First-principles data

| formula | symmetry | system | theory | result |
|---|---|---|---|---|
| monoclinic C5H4N2O2 | P2_1/m, monoclinic | -3% axial strain in the [010] direction | HSE06+BSE | binding energy E_bind of the lowest momentum-direct exciton 2.491 eV; spectral position of the lowest-energy bright exciton 3.526 eV |
| C5H11NO5S | P-1 | - | r2SCAN+rVV10 | principal component of the electric field gradient at the nitrogen site -10.1 ×10²¹ V/m²; N-site field-gradient asymmetry parameter 0.37; N NQCC (absolute value) 4.99 MHz; highest NQR transition frequency for N 4.20 MHz; principal component of the electric field gradient at the sulfur site 5.96 ×10²¹ V/m²; S-site field-gradient asymmetry parameter 0.45 |
| Co2MoAl | P4/mmm | - | r2SCAN | nearest-neighbour bond length d(Co–Al) 2.47 Å; nearest-neighbour bond length d(Co–Mo) 2.61 Å |
| orthorhombic Ag6ScY5 | Cmmm, orthorhombic | - | r2SCAN | real relative permittivity (n² − k²) at 633 nm -4.0; dielectric loss factor ε″ at 633 nm wavelength 6.7 |
| rhombohedral InC3Te | R-3m, rhombohedral | temperature: 300 | Boltzmann equation in the hybrid HSE06+D3 | average phonon linewidth-to-frequency ratio at 300 K from the Boltzmann transport equation with HSE06 1.00 %; fractional contribution of the wave-like channel to κ_ph at T = 300 K (BTE, HSE06 force constants) 1.00 % |
| rhombohedral Al2MgSe2S2 | R-3m, rhombohedral | at T = 600 K | r2SCAN+rVV10 | κ_L along a in a single 100 nm grain 7.2 W/m-K; κ_L along b in a single 100 nm grain 7.2 W/m-K; single-grain lattice thermal conductivity κ_l (c axis, 100 nm grain) 0.69 W/m-K |
| Ti4V2O9 | Cc | - | r2SCAN+U | B_0 197 GPa |
| monoclinic SnAg2Mg8 | C2/m, monoclinic | - | r2SCAN | width of the photon-energy range with hyperbolic dispersion 0.00 eV; mean ε2 over 800–2500 nm (interband only, no Drude term) 62 |
| Rb3AcSb2Se6 | C2/m | - | r2SCAN+rVV10 | occupation n_4p per Rb atom 6.0; centroid of the occupied Rb 4p PDOS (E_VBM = 0) -10.80 eV; occupation n_6d per Ac atom 1.8; occupation n_5f per Ac atom 0.5; centroid of the occupied Ac 5f PDOS (E_VBM = 0) -2.86 eV; occupation n_5s per Sb atom 2.0 |
| monoclinic AgNa2SbCl8 | P2/m, monoclinic | - | r2SCAN with spin–orbit coupling | r2SCAN E_g w/ SOC 0.10 eV |
| monoclinic C11H10Cl2N2 | Cc, monoclinic | - | r2SCAN+rVV10 | energy above the convex hull 280 meV atom⁻¹; cohesive energy of the solid 4.90 eV atom⁻¹; crystallographic density D_x 1.55 g cm⁻³ |
| YGaS3 | Pnma | - | TPSS | computed band gap 1.54 eV |